{"compound": "barium rhodium sulfide (BaRhS₂)", "space_group": "Cmcm", "method": "r2SCAN+rVV10", "magnetic moment [μB/atom]": 0.09}
{"compound": "BaInO₆SbSr", "space_group": "P2₁", "method": "HSE06", "magnetic moment [μB/atom]": 0.00}
{"compound": "intermetallic Nb₈Fe(001) surface", "space_group": "Fmmm", "system": "6.8 Å thin film", "method": "r2SCAN", "magnetic moment [μB/atom]": 0.24}
{"compound": "Cu₂GePr₂Sn", "space_group": "P6̄m2", "method": "r2SCAN", "magnetic moment [μB/atom]": 0.77}
{"compound": "P₂STe₂", "space_group": "R3̄m", "method": "HSE06+D3", "magnetic moment [μB/atom]": 0.00}
{"compound": "sodium cobalt oxide (Na₃CoO₃)", "space_group": "P1̄", "method": "r2SCAN+U", "magnetic moment [μB/atom]": 0.00}
{"compound": "SrHfO3", "space_group": "Pnma", "method": "r2SCAN", "magnetic moment [μB/atom]": 0.00}
{"compound": "SrFeRhGe2", "space_group": "I-4m2", "method": "r2SCAN", "magnetic moment [μB/atom]": 0.00}